When P42/nmc ZrO2(001) on Fm-3m MgO(100) is calculated with r²SCAN+rVV10 with HSE06 band edges, the valence band lineup (film measured from the substrate) is -1.14 eV and the conduction band lineup (film measured from the substrate) is -2.14 eV.

When Hf2ZrIrCu2Al3 (Amm2) is calculated with DFT (r2SCAN), the elastic constant C44 is 69.2 GPa, the elastic constant C55 is 110 GPa and the elastic constant C66 is 107 GPa.

When CsCr5Se8 (C2/m) is calculated with DFT (r2SCAN), the Curie point is 163 K, the T_ord (mean field) is 309 K, the paramagnetic Curie–Weiss temperature is 280 K and the bandwidth of the spin-wave dispersion is 86 meV.

We ran evGW0 on Li2AlF5 (Cmcm) and found that its calculated band-gap energy is 13.79 eV.

We ran DFT (r2SCAN) on Y5Sc4Pd4 (I4/m) and found that its EFG Vzz (Sc) is 1.96 ×10²¹ V/m², its EFG asymmetry parameter η at the Sc site is 0.08, its unsigned quadrupole coupling constant (QCC) of Sc is 10.4 MHz, its highest ν_NQR(Sc) is 2.23 MHz, its EFG Vzz (Pd) is -9.87 ×10²¹ V/m² and its EFG asymmetry parameter η at the Pd site is 0.94.

When C8H17NSSi (P-1) is calculated with r²SCAN with spin–orbit coupling, the valence-band spin splitting Δv is 0.00 meV, the valence-band spin-splitting strength αv is 0.00 eV Å, the conduction-band spin splitting is 0.00 meV and the linear spin-splitting coefficient of the conduction band is 0.00 eV Å.

When La2Cu2O2TeS (P4mm) is calculated with DFT (r2SCAN), the Raman shift Δν̃ of the most intense peak is 100 cm⁻¹, the area percentage of the strongest Raman peak is 28, the scattering efficiency per unit path length and solid angle of the strongest Raman peak is 580 ×10⁻⁹ per cm per sr, the sum of the scattering efficiencies of all Raman lines is 2100 ×10⁻⁹ per cm per sr and the orientationally averaged clamped-ion permittivity is 7.35.

We ran DFT (r2SCAN) on Ta2VSb (Ama2) and found that its Re(ε) at 633 nm is 4.5 and its imaginary part of the dielectric function at 633 nm is 31.

We ran DFT (r2SCAN) on Zn2Ga7Al2 (C2/m) and found that its EFG Vzz (Zn) is -1.27 ×10²¹ V/m², its EFG asymmetry parameter η at the Zn site is 0.68, its unsigned quadrupole coupling constant (QCC) of Zn is 3.75 MHz, its highest ν_NQR(Zn) is 1.05 MHz, its EFG Vzz (Al) is -1.20 ×10²¹ V/m² and its EFG asymmetry parameter η at the Al site is 0.68.

We ran r²SCAN+rVV10 on R-3 ZnTiO3(10-14)/P2/c ZnWO4(110) and found that its work of interfacial separation is 1.40 J/m2, its minimum interfacial distance is 2.10 Å and its interfacial dipole is -0.348 eV.

When the Te 3d level in 3R-MoTe2 (reference: NiTe2, in space group 164) is calculated with DFT (r2SCAN), the binding energy EB (E_VBM = 0) is 572.46 eV, the core-level shift is -0.16 eV, the initial-state BE shift is -0.80 eV and the final-state contribution to the CLS is 0.64 eV.

We ran DFT (r2SCAN) on SrV2O6 (C2/m) and found that its mh* along b is 5.8 m_e, its hole effective mass mh* at 6° from [100] is 8.0 m_e and its effective hole mass along a direction tilted 6° from the normal to the a–b plane is 13 m_e.

When PdZn2 (Fm-3m) (lattice fixed to that of PdAl2) is calculated with MACE-MPA-0 (machine-learned potential), the lowest zone-center optical phonon frequency (negative if imaginary) is 143.9 cm⁻¹.

We ran DFT (PBEsol) on Ag3ScIn2Te6 (C2) and found that its ΔEf is -0.33 eV/atom.

When electrons in the conduction band of CaGaTaO5 (C2/c) is calculated with HSE06 with spin–orbit coupling, the absolute Seebeck coefficient S(T = 600 K) at doping level N = 1e+18 cm⁻³ is -593 μV K⁻¹, the absolute Seebeck coefficient S(T = 600 K) at doping level N = 1e+19 cm⁻³ is -397 μV K⁻¹, the absolute Seebeck coefficient S(T = 600 K) at doping level N = 1e+20 cm⁻³ is -214 μV K⁻¹ and the absolute Seebeck coefficient S(T = 600 K) at doping level N = 1e+21 cm⁻³ is -105 μV K⁻¹.

We ran r²SCAN with spin–orbit coupling on hole carriers in wurtzite InP (P63mc) and found that its (PF/τ)_max (300 K, abs(S) ≥ 100 μV/K) is 6.5 ×10¹⁰ W/(m K² s) and its (PF/τ)_max (600 K, abs(S) ≥ 100 μV/K) is 24 ×10¹⁰ W/(m K² s).

When Fe5Si (Cmmm) is calculated with PET-OMat-S (machine-learned potential), the lowest zone-center optical phonon frequency (negative if imaginary) is 121.8 cm⁻¹.

We ran DFT (PBEsol) on Zr4Pt13Au3 (P-3m1) and found that its shear modulus is 89 GPa and its E-modulus is 238 GPa.

When ScW5Mo6 (Immm) is calculated with DFT (r2SCAN), the R(450 nm) is 54 %, the R(550 nm) is 55 %, the R(633 nm) is 59 % and the R(650 nm) is 60 %.

When Rb2Li5B7O14 (Ama2) is calculated with DFT (r2SCAN), the average atomic basin volume of rubidium from Bader analysis is 26.6 Å3, the average atomic basin volume of lithium from Bader analysis is 2.9 Å3, the average atomic basin volume of boron from Bader analysis is 1.6 Å3 and the average atomic basin volume of oxygen from Bader analysis is 16.1 Å3.

When Mn3B2 (P4/mbm) is calculated with DFT (r2SCAN), the magnetization is 1.48 T and the spin polarisation P(EF) is 56 %.

When CrGa2 (P4/mmm) is calculated with r²SCAN with spin–orbit coupling, the magnetic anisotropy energy density is -0.36 MJ/m³ and the MAE is -0.12 meV per magnetic atom.

We ran DFT (r2SCAN) on PdF3 (P321) and found that its PDOS(EF) of palladium 4d orbitals per eV per atom of Pd is 0.57 and its PDOS(EF) of fluorine 2p orbitals per eV per atom of F is 0.10.

We ran r²SCAN0 on Pb4FeSb6S14 (P21/c) and found that its calculated smallest valence-to-conduction band separation at the same k-point is 3.07 eV.